First-principles data

Ag2Au4Zn3 (C2/m) by DFT (r2SCAN) → ρλ figure of merit along the worst transport axis 12.6 ×10⁻¹⁶ Ω m²
Mg2SnBi (P4/mmm) by r²SCAN+rVV10 → ρλ figure of merit along the worst transport axis 11.4 ×10⁻¹⁶ Ω m²
Zr3CoRh2 (Cmmm) by DFT (r2SCAN) → ρλ figure of merit along the worst transport axis 16.7 ×10⁻¹⁶ Ω m²
La3AlGe (C2/m) by DFT (r2SCAN) → ρλ figure of merit along the worst transport axis 78.5 ×10⁻¹⁶ Ω m², transport spin polarization Pt 53 %